DFT results

| Crystal | Symmetry | Method | Result |
|---|---|---|---|
| YTaO4 | Cmc21 | r²SCAN | cell volume V (24 atoms) 314.6 Å³ |
| η-N₂Ti₃ | - | HSE | cell volume V (hexagonal axes, Z = 3) 168.6 Å³ |